Simulation summary

[r²SCAN] LaNiIn in P-62m: cell volume V = 201.0 Å³, number of atoms in the cell = 9
[LDA] Na3WO3F3 in R3: cell volume (hexagonal axes, Z = 3) = 377.5 Å³, volume per atom = 12.58 Å³
[PET-OMat-S+D3(BJ) (machine-learned potential)] AlAsS2Se2 in P-4: conventional cell volume (Z = 2) = 311.9 Å³
[r²SCAN+rVV10] MnNi2Al4 in R-3m (remark: doubtful): unit-cell volume (hexagonal axes, Z = 3) = 281.7 Å³
[r²SCAN] Ag5Co in P4/mmm: unit-cell volume (Z = 1) = 98.03 Å³
[r²SCAN] Pd4CuIn3 in P4/mmm: volume of the unit cell (8 atoms) = 130.7 Å³
[MACE-MPA-0 (machine-learned potential)] CaTa2NbO8 in Cm: unit-cell volume (24 atoms) = 357.0 Å³
[PET-MAD-S 1.6+D3(BJ) (machine-learned potential)] rhombohedral SbI3: unit cell volume (hexagonal axes, 24 atoms) = 978.4 Å³, volume per atom = 40.77 Å³
[r²SCAN] Sr3Sn4Sb in I4/mcm: cell volume V = 1030 Å³, number of formula units Z = 4, volume per atom = 32.18 Å³
[r²SCAN] Ag2Cu3 in R-3m: volume of the unit cell (hexagonal axes, 15 atoms) = 209.7 Å³
[r²SCAN] Co2PtPd in Pmmm: cell volume V = 52.98 Å³, number of formula units Z = 1
[r²SCAN+U] Cs2Cu3NiF10 in P-1: volume of the unit cell = 245.9 Å³, number of atoms in the cell = 16, volume per atom = 15.37 Å³
[SevenNet-l3i5 (machine-learned potential)] YSc3AlInAs6 in Pmm2: volume of the unit cell (12 atoms) = 261.6 Å³
[r²SCAN] Aurivillius-phase CaBi2Ta2O9 in Cmc2_1: unit cell volume = 749.8 Å³, number of atoms in the cell = 56
[r²SCAN] Ti3MoFe2 in P4/mmm: unit cell volume (6 atoms) = 82.50 Å³
[r²SCAN] NiTaF6 in Fm-3m: unit cell volume (Z = 4) = 514.1 Å³
[SCAN+rVV10] ZrO2 in P4_2/nmc: volume of the conventional unit cell = 67.19 Å³, number of atoms in the cell = 6
[vdW-DF2] KNaSn2Bi2 in P4mm: unit cell volume = 250.8 Å³, number of formula units Z = 1, volume per atom = 41.80 Å³
[GGA-PBEsol] NaSbO3 in Cmcm: unit-cell volume = 463.7 Å³, number of atoms in the cell = 40
[GGA-PBEsol] RuNi2Si6 in P-3m1: volume of the conventional unit cell (Z = 1) = 122.4 Å³
[HSE] CaLa2Hg3 in P4/mmm: cell volume = 175.8 Å³, number of formula units Z = 1
[MS-B86bl] Ti2CuC in P63/mmc: unit cell volume = 103.6 Å³, number of atoms in the cell = 8
[GGA-PBEsol] CdSiP2 in I-42d: volume of the unit cell (16 atoms) = 334.5 Å³, volume per atom = 20.91 Å³
[PET-OMAD-S (machine-learned potential)] SiSn in P6_3mc: unit cell volume = 107.5 Å³, number of formula units Z = 2
[GGA-PBE] antifluorite Cu2Se: unit cell volume (12 atoms) = 200.2 Å³, volume per atom = 16.68 Å³
[GGA-PBEsol] ZrMoGe4 in P4/mmm: conventional cell volume = 97.20 Å³, number of atoms in the cell = 6
[HSE06+D3] PbSe2 in P6_3mc: unit cell volume (6 atoms) = 149.2 Å³, volume per atom = 24.87 Å³
[GGA-PBE] VMn4Al8 in I4/mmm: volume of the conventional unit cell = 373.1 Å³, number of formula units Z = 2
[r²SCAN+rVV10] PbFCl-type NdOCl: unit cell volume (Z = 2) = 110.1 Å³
[PET-OMat-S (machine-learned potential)] Co6Cu3AlIn2 in C2/m: volume of the unit cell = 309.6 Å³, number of formula units Z = 2
[HSE] Ta6Te in C2/c: unit cell volume = 546.8 Å³, number of atoms in the cell = 28
[r²SCAN] FeNi2Pd9 in P4/mmm: volume of the unit cell = 169.4 Å³, number of atoms in the cell = 12